Task: estimate the r²SCAN+U result for β-lithium ferrophosphate.
Answer: constant-volume specific heat (Cv, 298 K) 0.749 J g⁻¹ K⁻¹

Q: What does r²SCAN+U give for CaMn(CO3)2 [R-3]?
A: The constant-volume specific heat (Cv, 298 K) is 0.736 J g⁻¹ K⁻¹.

Task: estimate the DFT-r2SCAN result for CaIrO3-type magnesium metagermanate.
Answer: constant-volume specific heat (Cv, 298 K) 0.619 J g⁻¹ K⁻¹

Task: estimate the DFT-r2SCAN result for tetragonal KLiSe [#129].
Answer: constant-volume specific heat (Cv, 298 K) 0.555 J g⁻¹ K⁻¹